## trigonal intermetallic TiIrZn (No. 164)
r2SCAN results
reflectance at 450 nm: 49 %
reflectance at 550 nm: 53 %
reflectance at 633 nm: 58 %
reflectance at 650 nm: 59 %

## SrAgSi (I-4m2)
r2SCAN results
reflectance at 450 nm: 39 %
reflectance at 550 nm: 54 %
reflectance at 633 nm: 51 %
reflectance at 650 nm: 50 %

## Mg3Ni2Pd (P4/mmm)
r2SCAN results
reflectance at 450 nm: 50 %
reflectance at 550 nm: 54 %
reflectance at 633 nm: 62 %
reflectance at 650 nm: 64 %

## tetragonal intermetallic Ca$_{2}$YCu (No. 99)
r2SCAN results
reflectance at 450 nm: 50 %
reflectance at 550 nm: 61 %
reflectance at 633 nm: 67 %
reflectance at 650 nm: 67 %